Calculated properties

monoclinic Zr₂TiPd₄As₄ in Pm by r²SCAN => computed Eg 0.0 eV
monoclinic Sn₂Ge₉Si in Cm, Pb_Sn defect (next to 4 Ge), 1 in 4 by GGA-PBEsol (remark: doubtful: it relaxed to a cell whose proportions differ from the given one's by over 8%) => electronic DOS in a window of about ±0.4 eV centered on the Fermi energy 0.088 states/eV per atom
orthorhombic Ba₃Zn₂Sn₇ in Cmmm by r²SCAN => width of the energy range where the principal components of Re ε differ in sign 0.00 eV, average interband dielectric loss factor ε″ over the 800–2500 nm band 42
hexagonal Na3Bi in P63/mmc by HSE06+SOC => a-axis Seebeck coefficient αa (undoped, T = 300 K) -20 μV K⁻¹, a-axis Seebeck coefficient αa (undoped, T = 600 K) -28 μV K⁻¹, a-axis Seebeck coefficient αa (undoped, T = 900 K) -31 μV K⁻¹, intrinsic c-axis thermopower at 600 K -99 μV K⁻¹, intrinsic c-axis thermopower at 900 K -100 μV K⁻¹
K2LiAsO4 in C2/m by r2SCAN shifted to the HSE06 gap => n(0) 1.61, ε_inf 2.58, real part of the complex refractive index at 589 nm 1.62, long-wavelength Δn 0.010, optical birefringence at 589 nm 0.010, Abbe number Vd 58
rhombohedral AlCr₃VS₈ in R3m, at 600 K by r²SCAN => force from third-order IFCs as % of that from second-order IFCs at classical thermal displacements 25, percentage contribution of four-phonon processes to the scattering of heat-carrying phonons 6, percentage contribution of tunneling to thermal conductivity 6
trigonal Cs₃PuNb₂O₈ in P-3m1 by r2SCAN+U => crystal density 5.35 g/cm3
ScHfFe2 in P4/mmm by r2SCAN+SOC => magnetocrystalline anisotropy coefficient -4.70 MJ/m³, magneto-crystalline anisotropy energy E_MCA -0.96 meV per magnetic atom